Calculated properties

* palladium gold antimonide (Pd<sub>6</sub>AuSb) [P4/mmm, No. 123]: DFT (r2SCAN) B<sub>0</sub> 171 GPa
* CsRbBr<sub>2</sub>F<sub>2</sub> [I4mm, No. 107]: DFT (PBEsol) B<sub>0</sub> 20 GPa
* Ba<sub>2</sub>Pd(AsO<sub>4</sub>)<sub>2</sub> [C2/m, No. 12]: DFT (r2SCAN) B<sub>0</sub> 58 GPa
* europium aluminum germanide (EuAl<sub>2</sub>Ge) [Pnma, No. 62]: DFT (r2SCAN) B<sub>0</sub> 60 GPa